formula & space group & case & method & remark & result & measured \\
\hline
Na$_{2}$O$_{5}$Ti$_{2}$ & Ima2 & - & r2SCAN & - & theoretical density 3.41 g/cm3; decomposition energy ΔE$_{d}$ (compound minus competing phases) 38 meV atom⁻¹; crystal binding energy relative to isolated atoms 5.74 eV/atom & Na2O5Ti2 (orthorhombic): density = 3.42 g/cm³ \\
Co$_{5}$Fe$_{2}$Ni$_{4}$Pt & P$\bar{1}$ & - & r2SCAN & - & N(E) within ~0.4 eV of E$_{F}$ 0.839 states/eV per atom; electron spin polarization in an energy window around E$_{F}$ -66.85 %; largest on-site spin moment 3.079 μB; alloy formation enthalpy from the P$\bar{1}$ parent compounds FePt$_{3}$Ni$_{2}$ and FeCo$_{3}$Ni$_{2}$ 0.094 meV atom⁻¹ & - \\
CuF$_{12}$Sb$_{2}$ & P$\bar{1}$ & - & r²SCAN+rVV10 & - & vibrational Helmholtz free energy at 50 K 57 meV atom⁻¹; vibrational Helmholtz free energy at 100 K 54 meV atom⁻¹; vibrational Helmholtz free energy at 200 K 42 meV atom⁻¹; vibrational Helmholtz free energy at 298 K 21 meV atom⁻¹; vibrational Helmholtz free energy at 600 K -82 meV atom⁻¹; vibrational Helmholtz free energy at 1000 K -273 meV atom⁻¹ & - \\
Al$_{3}$As$_{4}$In & P$\bar{4}$3m & As$_{In}$ center & DD-RSH-CAM & - & transition level ε(+2/+1) measured from the VBM 0.81 eV; transition level ε(+2/+1) measured down from the CBM 1.48 eV; transition level ε(+1/0) measured from the VBM 1.23 eV; donor ionization energy (+1/0) 1.06 eV; acceptor ionization energy (0/-1) 2.24 eV; transition level ε(0/-1) measured down from the CBM 0.05 eV & - \\
LiBa4Ta3O12 & Im-3m & - & evGW@r²SCAN & - & computed bandgap energy 5.20 eV & - \\
N$_{6}$Ti$_{4}$Zr & Cmcm & - & r2SCAN & - & partial DOS of Zr 4d states at E$_{F}$ per eV and Zr atom 0.18; partial DOS of Ti 3d states at E$_{F}$ per eV and Ti atom 0.73; partial DOS of N 2p states at E$_{F}$ per eV and N atom 0.11 & - \\
β-In0.25Ga1.75O3/β-Ga2O3 on β-Al0.5In0.5GaO3(001) & - & - & a dielectric-dependent hybrid + spin-orbit coupling & - & conduction band offset (second layer relative to the first layer) 0.0896 eV; computed E$_{g}$(first layer) 4.66 eV; computed E$_{g}$(second layer) 4.70 eV & - \\
AgCdCuGeSe$_{4}$ & I$\bar{4}$ & F$_{Se}$ center & DD-RSH-CAM & - & transition level ε(+1/0) measured from the VBM 1.12 eV; donor ionization energy (+1/0) 0.00 eV & - \\
rock-salt AgF & - & - & r2SCAN & - & reflectivity at 450 nm 13 %; reflectivity at 550 nm 15 %; reflectivity at 633 nm 16 %; reflectivity at 650 nm 16 % & - \\
Pd$_{8}$Sb$_{2}$Sc & Immm & - & r2SCAN & - & partial DOS of Sc 3d states at E$_{F}$ per eV and Sc atom 0.34; partial DOS of Pd 4d states at E$_{F}$ per eV and Pd atom 0.19; partial DOS of Sb 5s states at E$_{F}$ per eV and Sb atom 0.062; partial DOS of Sb 5p states at E$_{F}$ per eV and Sb atom 0.45 & - \\
Fe2Sn(PO4)3 & R-3c & - & r²SCAN+U & - & Fe-site μ$_{spin}$ magnitude (incl. SOC) 3.99 μB; Sn-site μ$_{spin}$ magnitude (incl. SOC) 0.21 μB & - \\
Na$_{2}$Si$_{3}$O$_{7}$·H$_{2}$O & P2$_{1}$/c & - & r²SCAN shifted to the HSE06 gap & - & static index of refraction (electronic only) 1.49; electronic contribution to the dielectric constant 2.21; refractive index at a wavelength of 589 nm 1.50; birefringence in the long-wavelength limit 0.019; double refraction for 589 nm light 0.019; Abbe number V$_{d}$ 76 & - \\
MgS$_{2}$Te$_{2}$Zn$_{3}$ & C2 & -0.8% uniaxial strain along [100] & HSE06 & - & lowest optical phonon frequency at Γ (imaginary shown as negative) 69.11 cm⁻¹ & - \\
Fe$_{7}$W$_{6}$ & R$\bar{3}$m & (01$\bar{1}$2)-oriented surface, terminated by W$_{2}$Fe$_{2}$ over Fe & r2SCAN & - & change in distance of the outermost W atoms from the slab midplane on relaxation -0.28 angstrom; change in distance of the outermost Fe atoms from the slab midplane on relaxation 0.10 angstrom & - \\
CaOSZn & P6$_{3}$mc & V$_{Ca}$ center, in the growth that favours it most & r²SCAN with HSE06 band edges & - & charge-state +4 formation energy (E$_{F}$ at the VB maximum) 0.10 eV; charge-state +3 formation energy (E$_{F}$ at the VB maximum) 1.65 eV; charge-state +2 formation energy (E$_{F}$ at the VB maximum) 2.26 eV; charge-state 0 formation energy (E$_{F}$ at the VB maximum) 5.03 eV; charge-state -1 formation energy (E$_{F}$ at the VB maximum) 5.15 eV; charge-state -2 formation energy (E$_{F}$ at the VB maximum) 6.46 eV & - \\
Ca8AsP3I4 & R-3m & C on As's site, in the growth that favours it most & r²SCAN+rVV10 with HSE06 band edges & - & charge-state +1 formation energy (E$_{F}$ at the VB maximum) 1.21 eV; charge-state 0 formation energy (E$_{F}$ at the VB maximum) 1.58 eV; charge-state -1 formation energy (E$_{F}$ at the VB maximum) 2.70 eV & - \\
Sn4S7Te & R3m & - & LDA & - & computed minimum direct band gap 0.169 eV & - \\
GdV$_{0.25}$Al$_{0.75}$O$_{3}$ & Pnma & disordered solid solution & r²SCAN+U & - & formation enthalpy -3.55 eV/atom & - \\
tetragonal CuGaTe$_{2}$(110)/cubic GaSb(110) heterojunction & - & - & r²SCAN+rVV10 & this method missed its lab check & conduction band offset (film relative to the substrate) 0.21 eV & - \\
anti-CdI2-type OTi$_{2}$ & - & +1% uniaxial strain along [0001] & GFN1-xTB (tight binding) & - & computed bandgap energy 0.00 eV & - \\
cinnabar (HgS) & P3221 & - & r²SCAN+rVV10 & - & bulk modulus 25 GPa & bulk modulus = 19.4 GPa (cinnabar, diamond-anvil powder XRD) \\
spinel Sc$_{2}$Te$_{4}$Zn & - & - & r²SCAN+rVV10 & - & solar absorptance of an opaque sample 65 %; VLT (10 nm film) 34 %; average interband ε₂ between 800 and 2500 nm 0.72 & - \\
bcc Na(100)/δ-UO$_{3}$(100) interface & - & - & r²SCAN+rVV10 & - & shortest interatomic distance across the interface 2.19 angstrom; interface dipole (ID) -2.60 eV & - \\
Ba$_{2}$HfO$_{6}$Rh & Fm$\bar{3}$m & - & r2SCAN & - & shear modulus μ 96.7 GPa; Young's modulus E 245 GPa; Poisson ratio 0.27; theoretical density 7.97 g/cm3; inverse volume compressibility 174 GPa; A^U 0.04 & - \\